Calculated properties

Crystal & Symmetry & Case & Method & Remark & Result \\
\hline
Li8WSe3O16 & P2 & - & DSH & - & absorption edge at α = 10 μm⁻¹ 6.673 eV; optical reflectivity at a wavelength of 589 nm 7.698 %; n(589 nm) 1.768; optical constant k at λ = 589 nm 0.000; n(193 nm) 2.159; optical constant k at λ = 193 nm 0.018 \\
CdO & Fm-3m & (311) surface, ending in half a plane of O over Cd & r²SCAN & - & direction-averaged surface stress (tensile positive) 0.6 N/m \\
amorphous Co85Nb10Zr5 & - & - & r²SCAN & a learned potential made the glass; some cells are partly ordered & volumetric mass density 8.75 g/cm3 \\
copper nickel cobalt oxide CuNiCoO4 & C2/m & - & r2SCAN+U & - & magnetic moment per atom 0.00 μB per atom \\